Computed values

Compound, Space group, System, Method, Remark, Result
Rb2NiO2, "I4/mmm, tetragonal", -, PBE, -, net magnetic moment 0.00 μB per atom
Fe3TiO6, "P1, triclinic", transition: Curie, "r2SCAN+U fit to orders, Monte Carlo", -, Curie temperature by the fit to orders 466 K
NiTiS2, "P-4m2, tetragonal", -, r2SCAN, -, formation energy -1.11 eV per atom
crystal of silicon grown at 1200 °C with boron impurities at a density of 10^19.5 cm⁻³, -, -, r2SCAN, an upper limit, log10 of the compensating charge per cm³ 12